First-principles data

Crystal & Symmetry & Method & Result \\
\hline
bismuth oxide fluoride & R$\bar{3}$m & DFT (r2SCAN) & electron mass m* in the basal (ab) plane 0.53 m_0; electron m* (∥ c) 0.62 m_0 \\
Mg(HSO$_{4}$)$_{2}$·H$_{2}$O & P2$_{1}$/c & r2SCAN+rVV10 & m$_{e}$*[010] 0.52 m_0; effective mass of conduction electrons along a direction inclined 9° to the reciprocal lattice vector a* 0.53 m_0; m$_{e}$* at 9° from c 0.57 m_0 \\
TlPb$_{2}$Cl$_{5}$ & P2$_{1}$/c & r2SCAN+rVV10 & electron m* (∥ a) 0.53 m_0; electron m* (∥ c) 0.81 m_0; m$_{e}$*[010] 2.1 m_0 \\
SrAl$_{2}$Se$_{2}$S$_{2}$ & Cccm & r2SCAN+rVV10 & m$_{e}$*[010] 0.46 m_0; electron m* (∥ a) 0.51 m_0; electron m* (∥ c) 1.6 m_0 \\